Computed values

We ran DFT (r2SCAN) on PdNi2Sn (space group P4/mmm) and found that its mean Fermi velocity is 1.659 10⁵ m/s, its Drude plasma energy (mean over directions) is 1.751 eV, its Drude plasma energy (in the basal plane) is 1.695 eV, its Drude plasma energy (along c) is 1.859 eV, its resistivity times mean free path, ρλ (mean over directions) is 34.35 10⁻¹⁶ Ω m² and its resistivity times mean free path, ρλ (in the basal plane) is 39.66 10⁻¹⁶ Ω m².

When InMg$_2$Zn (space group Cmmm) is calculated with DFT-LDA, the mean Fermi velocity is 10.85 10⁵ m/s.

When hcp Hf is calculated with DFT-LDA (remark: doubtful), the mean Fermi velocity is 3.364 10⁵ m/s.

When GaLaNi$_2$ (space group R$\bar{3}$m) (at the lattice parameters of LaNi$_2$Si) is calculated with DFT (PBEsol), the mean Fermi velocity is 4.099 10⁵ m/s, the Drude plasma energy (mean over directions) is 4.965 eV, the Drude plasma energy (in the basal plane) is 5.393 eV, the Drude plasma energy (along c) is 3.974 eV, the resistivity times mean free path, ρλ (mean over directions) is 9.972 10⁻¹⁶ Ω m² and the resistivity times mean free path, ρλ (in the basal plane) is 8.582 10⁻¹⁶ Ω m².

When In2Bi (space group Fm-3m) is calculated with vdW-DF-cx (remark: doubtful), the mean Fermi velocity is 5.434 10⁵ m/s.

When AgCu$_2$Pd (space group P4/mmm) is calculated with DFT (r2SCAN) (remark: doubtful), the mean Fermi velocity is 8.560 10⁵ m/s.